Q: What does r²SCAN give for orthorhombic V$_{5}$Co (space group Cmmm, orthorhombic)?
A: The average Co spin magnetic moment within the atomic sphere is 1.19 Bohr magnetons.

Q: What does r²SCAN give for tetragonal Cu$_{2}$CrTe$_{4}$ (space group I$\bar{4}$2m, tetragonal)?
A: The average Cr spin magnetic moment within the atomic sphere is 2.31 Bohr magnetons.